Simulation summary

Within r2SCAN, CaZn4Sn3 (P4/mmm) is found to have a unit-cell volume of 183.4 Å³, a number of atoms in the cell of 8 and a volume per atom of 22.92 Å³.